Computed values

Compound; Symmetry; System; Functional; Remark; Result; lab value
monoclinic CuCdAlTe3; Cm; cadmium vacancy, at the defect's most favorable μ limit; r2SCAN+rVV10 with HSE06 band edges; -; formation energy with Fermi level in mid gap 0.15 eV; -
wurtzite gallium(III) phosphide; P6_3mc; tin at the gallium position; DD-RSH-CAM; further charges may be stable; "transition level above valence band (+1/-1) 2.11 eV; transition level below conduction band (+1/-1) 0.18 eV"; -
trigonal ScGeTe3; P-31m; -; rVV10; -; volume 31.8 Å³ per atom; -
orthorhombic KNaMgZnP2; Pmm2; -; r2SCAN+D3(BJ); -; "highest zone-centre vibration of the computed cell 356.2 cm⁻¹; energy of mixing from KNaMg2P2 and KNaZn2P2 in the P4mm structure -6.289 meV/atom"; -
hexagonal aluminum phosphite; P6_3/m; for T = 300 K; DFT (r2SCAN); -; "cubic forces at classical thermal displacements percent of harmonic 13; four phonon percent of heat carrying phonons scattering 16; tunnelling percent of conductivity 6"; -
orthorhombic bismuth tantalate; Pnna; -; hybrid DFT (HSE06); -; calculated band gap 4.43 eV; BiTaO4 (phase not stated): band gap 2.7 eV
BaBi2; P21/m; -; r2SCAN+rVV10; -; "absorption of a small sphere in water (400 to 700 nm) 13 μm²/μm³; absorption of a small sphere in water (700 to 1350 nm) 3.7 μm²/μm³"; -
tetragonal UCoGa5; P4/mmm; -; DFT (r2SCAN); -; "field gradient Vzz (Co) -1.68 ×10²¹ V/m²; field gradient's asymmetry (Co) 0.00; quadrupole coupling size (Co) 17.1 MHz; highest NQR line (Co) 3.66 MHz"; -
Ga5Al7O17; Cm; -; DFT (r2SCAN); -; "density 4.17 g/cm³; energy above competing phases 46 meV/atom; cohesive energy 5.76 eV/atom"; -
rhombohedral Ca3Y3MnSe8; R-3m; -; r2SCAN+rVV10; -; largest spin moment within a sphere 4.48 μB; -
NaZnSbS3; P21/m; -; r2SCAN+rVV10; -; "energy above hull 97 meV/atom; cohesive energy 3.24 eV/atom; density 3.31 g/cm³; formation energy with spin-orbit coupling -0.765 eV/atom"; -
tetragonal BaCdSbF; P4/nmm; -; r2SCAN+rVV10; -; "bulk over shear modulus 1.93; longitudinal sound speed 3.48 km/s; transverse sound speed 1.93 km/s; mean sound speed 2.15 km/s; Debye temperature 217 K; minimum lattice thermal conductivity 0.47 W/(m K)"; -
triclinic VS2F5; P1; -; r2SCAN+U+rVV10; "has imaginary modes; may be too low, without LO-TO splitting"; highest phonon frequency 785 cm-1; -
Cs2SrMnBr6; P-3m1; -; r2SCAN+U+rVV10; -; distance to the next valence band of its spin 0.10 eV; -
Na3FeSn3S8; R-3m; 119Sn Mössbauer spectrum; DFT (r2SCAN); -; field gradient's asymmetry (Sn) 0.34; -
tetragonal Na2CdSnS4; I-4; CB electrons; r2SCAN with spin–orbit coupling; -; "highest power factor over relaxation time (300 K) 2.3 ×10¹⁰ W/(m K² s); highest power factor over relaxation time (600 K) 6.0 ×10¹⁰ W/(m K² s); highest power factor over relaxation time (900 K) 10 ×10¹⁰ W/(m K² s)"; -
Ti2WRu; P4/mmm; neutral W vacancy, 32-atom cell; DFT (r2SCAN); -; "mean outward shift of the defect site's first shell of neighbours -0.077 Å; largest shift of a host atom 0.089 Å"; -
Bi3In4Te7; R-3m; -; r2SCAN+rVV10; -; volume 32.4 Å³ per atom; -
tetragonal NbFe3Ni12; P4/mmm; -; DFT (r2SCAN); -; "mean Bader basin volume (Nb) 11.9 Å³; mean Bader basin volume (Fe) 10.2 Å³; mean Bader basin volume (Ni) 11.3 Å³"; -
largely disordered Au3Cr electrode on alumina, with 7 interfacial O atoms per nm²; -; -; DFT (r2SCAN); a learned potential made the glass; work function of the parted electrode 5.588 eV; -
orthorhombic Cs2RbOCl; Cmcm; -; r2SCAN+rVV10; -; "electrons per atom (filled shells, Cs 5p) 5.9; band centre from the valence band top (filled shells, Cs 5p) -8.79 eV; electrons per atom (filled shells, Rb 4p) 6.0; band centre from the valence band top (filled shells, Rb 4p) -11.55 eV; electrons per atom (filled shells, O 2p) 5.4; band centre from the valence band top (filled shells, O 2p) -0.32 eV"; -
hexagonal Rb3Al2H3F6; P6_3/m; -; r2SCAN+rVV10; -; "density 2.34 g/cm³; energy above competing phases 60 meV/atom; cohesive energy 4.04 eV/atom"; -
hexagonal Zr5Pb3Sn; P6_3/mcm; -; DFT (r2SCAN); -; "mean Bader basin volume (Zr) 17.8 Å³; mean Bader basin volume (Pb) 30.8 Å³; mean Bader basin volume (Sn) 26.0 Å³"; -
monoclinic Ca2ScUO6; P2_1/c; -; r2SCAN+U; -; magnetic moment 0.10 μB per atom; -
tetragonal ZrGa2Al3; P-4m2; -; DFT (r2SCAN); -; formation energy -0.28 eV per atom; -
rhombohedral Hf3NbC2N2(10-11) slab; R-3m; top layer Nb, then N and, on the other side, top layer N, then Hf; DFT (r2SCAN); -; "mean surface energy 3.13 J/m²; mean tensile surface stress averaged over directions -1.2 N/m"; -
Tm3S4; C2/m; (31-1) surface; r2SCAN+rVV10; -; surface energy 0.76 J/m²; -
chalcopyrite lithium gallium telluride; -; -; r2SCAN+rVV10; -; "rms displacement along one axis at 0 K (Li) 0.095 Å; rms displacement along one axis at 0 K (Ga) 0.047 Å; rms displacement along one axis at 0 K (Te) 0.044 Å"; -
tetragonal LiRuTeO6; P4_2nm; -; hybrid DFT (HSE06); -; calculated band gap 1.81 eV; -
triclinic Y3RhPd; P-1; -; DFT (r2SCAN); -; "mean Bader charge (Y) 1.41 e; mean Bader charge (Rh) -2.31 e; mean Bader charge (Pd) -1.91 e"; -
Fm-3m lead selenide (100) deposited on Fm-3m sodium hydride (100); -; -; r2SCAN+rVV10; -; "work of separation 0.34 J/m²; shortest distance across 2.30 Å; interface dipole 0.59 eV"; -
tetragonal ScCoC2; P4/nmm; -; r2SCAN with spin–orbit coupling; The undoped crystal's own electrons and holes change the coefficient by 10 μV/K or more up to 10²⁰ per cm³ at 300 K, up to 10²¹ at 600 K and up to 10²¹ at 900 K, and the second set's often at heavier doping and lower temperature too. Those values, of which some even have their sign reversed, hang on the overlap, and on giving electrons and holes the same relaxation time. r2SCAN can close a real gap; "undoped Seebeck coefficient with scattering by density of states (300 K) -7 μV/K; undoped Seebeck coefficient with scattering by density of states (600 K) -16 μV/K; undoped Seebeck coefficient with scattering by density of states (900 K) -21 μV/K"; -